Simulation summary

cubic BAs in F$\bar{4}$3m, cubic, Ge substitutional on As, at the allowed chemical potentials that minimize its formation energy
functional: r2SCAN with HSE06 band edges
E$_{f}$(q = 0, E$_{F}$ = E$_{VBM}$): 1.73 eV
E$_{f}$(q = -1, E$_{F}$ = E$_{VBM}$): 1.80 eV

SrCa19 in P4/mmm, (001) surface, ending in 2 Ca over 2 Ca, 2 Ca, 2 Ca, 2 Ca, 2 Ca, 2 Ca, 2 Ca and SrCa
functional: r2SCAN
workfunction: 2.79 eV

ScPtAs in F$\bar{4}$3m, cubic
functional: r2SCAN
crystal density: 9.06 g/cc
energy above the convex hull of competing phases: 9 meV per atom
total density of states (TDOS) at E$_{F}$: 0.00 per eV per atom

HfRh$_{5}$Zn$_{2}$ in I4/mmm, tetragonal
functional: r2SCAN
imaginary part of the interband dielectric function at 3 eV: 16
imaginary part of the interband dielectric function at 5 eV: 7.8

TiNiRuAl in F$\bar{4}$3m, cubic
functional: r2SCAN
μ_0M_s: 0.17 T
spin polarization at the Fermi level: 20 %

YZrIr$_{2}$Al in I$\bar{4}$m2, tetragonal, +2.4% strain applied along the [001] axis
functional: r2SCAN
minimum optical phonon frequency ω$_{min}$ at the Γ point (imaginary modes negative): 86.27 cm⁻¹

Zr$_{3}$Pd$_{2}$Zn$_{7}$ in R$\bar{3}$m, rhombohedral
functional: r2SCAN
μ_0M_s: 0.16 T
spin polarization at the Fermi level: 7 %

BiInTeS$_{2}$ in P2$_{1}$/m, monoclinic, H interstitial defect, at the allowed chemical potentials that minimize its formation energy
functional: r2SCAN+rVV10 with HSE06 band edges
E$_{f}$(q = +1, E$_{F}$ = E$_{VBM}$): 0.13 eV
E$_{f}$(q = -1, E$_{F}$ = E$_{VBM}$): 2.92 eV

YZnPO in P4/nmm, tetragonal
functional: r2SCAN
O 2p PDOS per atom integrated over occupied states: 4.9
O 2p-band center vs. VBM (occupied states): -4.01 eV

CsDyS2 in R-3m
functional: r2SCAN+rVV10 and r2SCAN
Fröhlich polaron constant α of conduction electrons: 1.85
stabilisation energy of the electron polaron: 63 meV
electron effective mass including polaronic renormalisation: 0.69 m0
Fröhlich polaron coupling constant for holes: 2.40
hole polaron stabilization energy: 81 meV
effective mass of the hole polaron: 1.4 m0

SrPdGe in I4$_{1}$md, tetragonal
functional: r2SCAN
abs(C$_{Q}$) for Pd: 158 MHz
highest zero-field quadrupole resonance frequency of the Pd nuclei: 45.9 MHz
V$_{zz}$(Ge): -6.06 ×10²¹ V/m²
η of the EFG at Ge: 0.36
abs(C$_{Q}$) for Ge: 28.7 MHz
highest zero-field quadrupole resonance frequency of the Ge nuclei: 4.74 MHz

Li$_{2}$SmSbS$_{4}$ in P2/m, monoclinic
functional: r2SCAN shifted to the HSE06 gap
remark: 4f levels left out
calculated onset energy in excess of the band gap E$_{g}$: 0.58 eV
direct absorption onset at α = 10 μm⁻¹: 3.14 eV
direct absorption coefficient at 589 nm: 0.00 per μm
maximum theoretical PV efficiency for a 0.5-micrometer-thick absorber (direct absorption only): 9.1 %

Ag3F8 in P21/c, at 300 K
functional: r2SCAN
frequency at 50% cumulative lattice thermal conductivity for 100 nm grains: 45 cm⁻¹
frequency at 90% cumulative lattice thermal conductivity for 100 nm grains: 177 cm⁻¹

Sr$_{3}$Zn$_{2}$In$_{4}$ in C2/m, monoclinic
functional: r2SCAN
ΔE$_{f}$: -0.48 eV atom⁻¹

SrPb$_{2}$PtO$_{6}$ in P2$_{1}$/c, monoclinic
functional: r2SCAN
percentage of solar radiation absorbed by an opaque slab: 75 %
luminous transmittance T$_{lum}$ for a 10 nm thin film: 76 %
hyperbolic bandwidth: 0.02 eV
interband ε$_{2}$ averaged over 800–2500 nm: 6.8

BaPdTeO$_{6}$ in P312, trigonal, for T = 600 K
functional: r2SCAN
50% thermal conductivity accumulation frequency: 73 cm⁻¹
90% thermal conductivity accumulation frequency: 267 cm⁻¹

Mg$_{3}$MnTa$_{2}$N$_{6}$ in C2/m, monoclinic
functional: HSE06
calculated band-gap energy: 0.72 eV

Th3Sb2N2 in C2/m
functional: r2SCAN
minimum thorium–nitrogen bond distance d$_{min}$: 2.34 Å
minimum thorium–antimony bond distance d$_{min}$: 3.15 Å

Ba$_{2}$SrWO$_{6}$ in C2/m, monoclinic
functional: r2SCAN
compression modulus: 114 GPa

MgMn2O4 in Imma
functional: r2SCAN+U
Néel temperature: 144 K
T$_{ord}$ (mean field): 208 K
Weiss constant θ: 36 K
magnon bandwidth W: 58 meV
maximum spin wave speed c$_{max}$: 5.6 km/s
slowest magnon speed: 2.9 km/s
experiment: MgMn2O4 (I41/amd): Curie-Weiss temperature -450 K; MgMn2O4 (spinel): Néel temperature 49 K

HoRh$_{3}$Si$_{7}$ in R$\bar{3}$c, rhombohedral
functional: r2SCAN+rVV10
ΔE$_{f}$: -0.71 eV atom⁻¹

Sr$_{2}$GdCu$_{2}$IrO$_{8}$ in P4/mmm, tetragonal
functional: r2SCAN
size of the spin moment per gadolinium atom with spin-orbit interaction included: 6.86 μB
size of the spin moment per copper atom with spin-orbit interaction included: 0.47 μB

Li$_{2}$LaBiS$_{4}$ in P2/m, monoclinic
functional: PBEsol
hole effective mass (harmonic mean over directions): 0.384 m0
Hill-averaged shear modulus G$_{H}$: 23.98 GPa
E$_{VRH}$: 61.21 GPa
highest Γ-point phonon frequency of the simulation cell: 273.4 cm⁻¹
Poisson's ratio (Hill): 0.276
longitudinal sound velocity v$_{l}$ (polycrystalline): 4.049 km/s

D019 Mn$_{3}$Ge, -1.2% biaxial strain parallel to (11$\bar{2}$0)
functional: PET-OMat-S (machine-learned potential)
remark: without LO-TO splitting
maximum zone-center phonon frequency (no LO-TO splitting): 322 cm⁻¹

ZnGa$_{2}$Se$_{2}$S$_{2}$ in C2, monoclinic, for T = 600 K
functional: r2SCAN
50% thermal conductivity accumulation frequency: 44 cm⁻¹
90% thermal conductivity accumulation frequency: 78 cm⁻¹

HfPt4Al3 in R-3m
functional: r2SCAN
calculated band-gap energy: 0.00 eV

Cr$_{4}$Se$_{3}$S$_{3}$ in R3, rhombohedral, for T = 600 K
functional: r2SCAN
median phonon MFP for thermal transport: 29 nm
median v$_{g}$ of heat-carrying phonons: 2.8 km/s
τ$_{median}$ of heat-conducting phonons: 9.4 ps

Sr$_{2}$La$_{2}$MgTi$_{3}$O$_{12}$ in P1, triclinic, holes
functional: HSE06 + SOC
thermopower S with 1e+18 carriers/cm³ at 600 K: 750 uV/K
thermopower S with 1e+19 carriers/cm³ at 600 K: 552 uV/K
thermopower S with 1e+20 carriers/cm³ at 600 K: 356 uV/K
thermopower S with 1e+21 carriers/cm³ at 600 K: 176 uV/K

SrPtO$_{3}$ in Cmcm, orthorhombic
functional: PBEsol
compression modulus: 160 GPa

K2PuZrTe4 in P2/m
functional: r2SCAN+rVV10
Pu 6d partial density of states at the Fermi level per eV per Pu atom: 0.20
Pu 5f partial density of states at the Fermi level per eV per Pu atom: 2.06
Zr 4d partial density of states at the Fermi level per eV per Zr atom: 1.05
Te 5s partial density of states at the Fermi level per eV per Te atom: 0.004
Te 5p partial density of states at the Fermi level per eV per Te atom: 0.073

Mg3Zn16AlO(OH)20F19 in P1
functional: r2SCAN
energy above the convex hull of competing phases: 15 meV per atom

KGeO$_{6}$I in P312, trigonal
functional: r2SCAN+D3(BJ)
minimum optical phonon frequency ω$_{min}$ at the Γ point (imaginary modes negative): 116.0 cm⁻¹
average high-frequency dielectric constant: 2.917
static refractive index n(0) averaged over directions: 1.708
Δn (n$_{e}$ − n$_{o}$): -0.248